Calculated properties

cubic ZnSe(110)/cubic AlAs(110) was studied in r2SCAN+rVV10 (remark: this method missed its lab check), where its ΔEc (ZnSe relative to AlAs) equals -0.36 eV.

Positive charge carriers (holes) in ZnHfN2 (space group I-42d) was studied in HSE06 with spin–orbit coupling, where its thermopower S with 1e+18 carriers/cm³ at 900 K equals 840 uV/K, its thermopower S with 1e+19 carriers/cm³ at 900 K equals 641 uV/K, its thermopower S with 1e+20 carriers/cm³ at 900 K equals 443 uV/K and its thermopower S with 1e+21 carriers/cm³ at 900 K equals 246 uV/K.